Simulation summary

Task: estimate the HSE06 with spin–orbit coupling result for strontium tin phosphide (SrSnP) (P4/nmm).
Answer: undoped Seebeck coefficient with scattering by density of states (300 K) -5 μV/K

Q: What does HSE06 with spin–orbit coupling give for barium tungsten sulfide (Ba2WS5) (I4mm)?
A: The undoped Seebeck coefficient with scattering by density of states (600 K) is 86 μV/K and the undoped Seebeck coefficient with scattering by density of states (900 K) is -9 μV/K.

Task: estimate the HSE06 with spin–orbit coupling result for silver copper tantalum telluride (Ag2CuTaTe4) (P-42m).
Answer: undoped Seebeck coefficient with scattering by density of states (900 K) 799 μV/K

Task: estimate the r2SCAN with spin–orbit coupling result for Ag2GeTeO6 (R3) (remark: The undoped crystal's own electrons and holes change the coefficient by 10 μV/K or more up to 10¹⁸ per cm³ at 600 K and up to 10¹⁹ at 900 K, and the second set's often at heavier doping and lower temperature too. Those values, of which some even have their sign reversed, hang on the gap, and on giving electrons and holes the same relaxation time. r2SCAN usually makes a gap too narrow. HSE06 gives these bands a gap of 1.97 eV).
Answer: undoped Seebeck coefficient with scattering by density of states (600 K) -616 μV/K and undoped Seebeck coefficient with scattering by density of states (900 K) -395 μV/K

Task: estimate the r2SCAN with spin–orbit coupling result for BaIrIn4 intermetallic (Pmma) (remark: The undoped crystal's own electrons and holes change the coefficient by 10 μV/K or more up to 10²⁰ per cm³ at 300 K, up to 10²¹ at 600 K and up to 10²¹ at 900 K, and the second set's often at heavier doping and lower temperature too. Those values hang on the overlap, and on giving electrons and holes the same relaxation time. HSE06 gives these bands no gap).
Answer: undoped Seebeck coefficient with scattering by density of states (300 K) -8 μV/K, undoped Seebeck coefficient with scattering by density of states (600 K) -15 μV/K and undoped Seebeck coefficient with scattering by density of states (900 K) -19 μV/K

Task: estimate the r2SCAN with spin–orbit coupling result for SrIn2 intermetallic (P6_3/mmc) (remark: The undoped crystal's own electrons and holes change the coefficient by 10 μV/K or more up to 10²⁰ per cm³ at 300 K, up to 10²⁰ at 600 K and up to 10²⁰ at 900 K, and the second set's often at heavier doping and lower temperature too. Those values, of which some even have their sign reversed, hang on the overlap, and on giving electrons and holes the same relaxation time. r2SCAN can close a real gap. HSE06 gives these bands no gap).
Answer: undoped Seebeck coefficient with scattering by density of states (300 K) 2 μV/K

Task: estimate the HSE06 with spin–orbit coupling result for Ca2Bi intermetallic (I4/mmm).
Answer: undoped Seebeck coefficient with scattering by density of states (300 K) -560 μV/K, undoped Seebeck coefficient with scattering by density of states (600 K) -399 μV/K and undoped Seebeck coefficient with scattering by density of states (900 K) -302 μV/K

Q: What does HSE06 with spin–orbit coupling give for titanium disulphide (R-3m)?
A: The undoped Seebeck coefficient with scattering by density of states (300 K) is 936 μV/K, the undoped Seebeck coefficient with scattering by density of states (600 K) is 480 μV/K and the undoped Seebeck coefficient with scattering by density of states (900 K) is 338 μV/K.

Q: What does r2SCAN with spin–orbit coupling give for CdIn4P4S (R3m) (remark: The undoped crystal's own electrons and holes change the coefficient by 10 μV/K or more up to 10¹⁸ per cm³ at 900 K, and the second set's often at heavier doping and lower temperature too. Those values hang on the gap, and on giving electrons and holes the same relaxation time. r2SCAN usually makes a gap too narrow. HSE06 gives these bands a gap of 1.28 eV)?
A: The undoped Seebeck coefficient with scattering by density of states (600 K) is -770 μV/K and the undoped Seebeck coefficient with scattering by density of states (900 K) is -510 μV/K.

Q: What does r2SCAN with spin–orbit coupling give for aurous iodide (P4_2/ncm)?
A: The undoped Seebeck coefficient with scattering by density of states (900 K) is 615 μV/K.

Q: What does r2SCAN with spin–orbit coupling give for BaNbO3 (P63/mmc) (remark: The undoped crystal's own electrons and holes change the coefficient by 10 μV/K or more up to 10¹⁹ per cm³ at 300 K, up to 10²⁰ at 600 K and up to 10²⁰ at 900 K, and the second set's often at heavier doping and lower temperature too. Those values hang on the gap, and on giving electrons and holes the same relaxation time. r2SCAN usually makes a gap too narrow. HSE06 gives these bands a gap of 0.84 eV)?
A: The undoped Seebeck coefficient with scattering by density of states (300 K) is 42 μV/K, the undoped Seebeck coefficient with scattering by density of states (600 K) is 49 μV/K and the undoped Seebeck coefficient with scattering by density of states (900 K) is 49 μV/K.

Task: estimate the HSE06 with spin–orbit coupling result for alpha-ThSi2-type strontium disilicide.
Answer: undoped Seebeck coefficient with scattering by density of states (300 K) -4 μV/K, undoped Seebeck coefficient with scattering by density of states (600 K) -8 μV/K and undoped Seebeck coefficient with scattering by density of states (900 K) -12 μV/K